First-principles data

At the HSE06 hybrid DFT level, SrRuP2O8 [C2/m] shows a formation energy of -2.26 eV/atom.
At the r2SCAN meta-GGA level, AgPdRhO4 [Imma] (300 K) shows a lattice thermal conductivity within one 100 nm grain (a) of 5.1 W/(m K), a lattice thermal conductivity within one 100 nm grain (b) of 4.6 W/(m K) and a lattice thermal conductivity within one 100 nm grain (c) of 4.9 W/(m K).
At the r2SCAN+rVV10 level, I4/m Nb5Te4(100) on Fm-3m ZrO2(110) (remark: this method failed a lab check: work of separation) shows a work of separation of 0.45 J/m².
At the r2SCAN meta-GGA level, Ti2GaN [R3m] shows a resistivity from phonons at 300 K (in the basal plane) of 18.89 μΩ cm, a resistivity from phonons at 300 K (along c) of 44.33 μΩ cm, an electron-phonon coupling constant λ of 0.304 and an electrons' mean free path at 300 K of 6.492 nm.
At the r2SCAN+U level, BaEu2Mn2O7 [Cmcm] shows a plasma frequency of 1.41 eV, a rms Fermi velocity of 1.13 ×10⁵ m/s, a resistivity times mean free path of 45.6 ×10⁻¹⁶ Ω m², a lowest plasma frequency of 0.86 eV, a highest plasma frequency of 1.63 eV and a resistivity times mean free path along best axis of 37.3 ×10⁻¹⁶ Ω m².
According to r2SCAN meta-GGA, Mo2IrSi3 [P4/mmm] has a lowest optical phonon at the zone centre (negative if imaginary) of 45.76 cm⁻¹.
According to r2SCAN meta-GGA, Na2SrSn3O8 [R3m] has an energy above hull of 80 meV/atom, a cohesive energy of 4.64 eV/atom, a density of 5.09 g/cm³ and a formation energy with spin-orbit coupling of -2.026 eV/atom.
At the HSE06 hybrid DFT level, Sr4SbAsBr2 [P21/m] shows a mean distance from the As site to its 6 nearest neighbours of 3.084 Å.
According to r2SCAN+SOC, cubic perovskite KTaO3 has a valence split off energy of 0.018 eV, a valence spin splitting of 0.00 meV, a valence spin splitting coefficient α of 0.00 eV Å, a conduction split off energy of 0.44 eV and a conduction spin splitting of 0.00 meV.
According to HSE06 hybrid DFT, LuCoSi [P4/nmm] has a bulk modulus of 114 GPa.
According to r2SCAN meta-GGA, LiSr4B3N6 [Im-3m] (remark: has imaginary modes) has an electronic permittivity of 3.89, a refractive index of 1.97, a birefringence of 0.000, a reflectance below the gap of 0.107, an electronic polarisability of 24.2 Å³ per formula unit and a highest polar longitudinal frequency of 1732 cm-1.
According to SevenNet-0 (machine-learned potential), WMn2Al [Fm-3m] has a volume of 12.9 Å³/atom.
At the r2SCAN meta-GGA level, Fe2TcIn [I4/mmm] shows a volume of 15.0 Å³/atom.
According to r2SCAN meta-GGA, a Mn_Zn center in Cu2ZnGeTe4 [I-4] (1 of 4 replaced) has a lattice constant a of 6.038 Å, a lattice constant c of 12.01 Å, a mean distance from the doped site to its 4 nearest neighbours of 2.695 Å and a change in volume per atom of 0.610 %.
According to r2SCAN+rVV10, against HSE06's band edges, a Na_Cd center in Bi2Cd3I12 [P-31m] has a defect's acceptor level, above the valence-band top of 0.55 eV, a defect's deepest level, from the nearer band edge of 0.55 eV, a peak energy of the acceptor's emission of 1.58 eV and a defect's classical barrier to capture of 0.67 eV.
According to DD-RSH-CAM, Se vacancy in As2Se2S [C2/m] (site 4i at 0.48 0 0.72) has a transition level above valence band (+2/-2) of 0.65 eV and a transition level below conduction band (+2/-2) of 0.38 eV.